La2Ir4GeAs3 [P-4m2, tetragonal] by r²SCAN -> ε_1 at 633 nm 3.4, optical dielectric constant (imaginary part, 633 nm) 15
CaOsSi [P4/nmm, tetragonal] by r²SCAN -> ε_1 at 633 nm -0.67, optical dielectric constant (imaginary part, 633 nm) 8.5
LaMgPd4Sn2 [R-3m, rhombohedral] by r²SCAN -> ε_1 at 633 nm -5.7, optical dielectric constant (imaginary part, 633 nm) 7.3
PdAg2Au8 [C2/m, monoclinic] by r²SCAN -> ε_1 at 633 nm -9.0, optical dielectric constant (imaginary part, 633 nm) 8.9